DFT results

Compound  Space group  Method  Remark  Result
La12ZrIn3  P4/mmm  DFT (r2SCAN)  -  plasma frequency 2.37 eV; rms Fermi velocity 2.39 ×10⁵ m/s; resistivity times mean free path 23.0 ×10⁻¹⁶ Ω m²; lowest plasma frequency 1.91 eV; highest plasma frequency 2.57 eV; resistivity times mean free path along best axis 20.2 ×10⁻¹⁶ Ω m²
Y3InO6  R-3  hybrid DFT (HSE06)  -  scattering efficiency of the strongest Raman line above 50 cm⁻¹ in HSE06 31.8 10⁻⁹ per cm and steradian; scattering efficiency of all the Raman lines above 50 cm⁻¹, longitudinal ones aside, in HSE06 225.2 10⁻⁹ per cm and steradian; share of the strongest Raman line in the spectrum's area, in HSE06 14 %; highest vibration at Γ, without the longitudinal shift, in HSE06 620 cm⁻¹
La₂YAlO  P4/mmm  DFT (r2SCAN)  -  interband ε2 (3 eV) 8.9; interband ε2 (5 eV) 5.5
La3PrSn4O14  R-3m  hybrid DFT (HSE06)  4f levels left out  calculated band gap 4.39 eV